PBEsol run on Pd3Zn5 [P4/mmm] finished: density = 9.76 g/cm³, energy above competing phases = 47 meV/atom, states at Fermi level = 0.31 per eV per atom
r2SCAN+rVV10 with HSE06 band edges run on fcc Au(100) on cubic Ge(111), fit 4 (remark: this method failed a lab check: a barrier's change between two metals on one substrate) finished: electron barrier = 0.724 eV, hole barrier = -0.0527 eV [experiment: Au on Ge: Schottky barrier for electrons 0.59 eV (300 K, n-type), Schottky barrier for holes 0.07 eV]
r2SCAN run on ScGeTaO6 [P42nm] finished: hole mass (in the ab plane) = 1.8 m_e, hole mass (along c) = 2.2 m_e
r2SCAN+rVV10 run on Pb3Bi2Te6 [Cmcm], (025) face (remark: may be polar) finished: surface energy = 0.38 J/m2